Simulation summary

[r²SCAN] Pu2BaRb3O9 (space group Cm, No. 8): net spin moment = 0.00 μ_B/atom
[r2SCAN+U+rVV10] Cu2CaO2 (space group I4_1/amd, No. 141): net spin moment = 0.00 μ_B/atom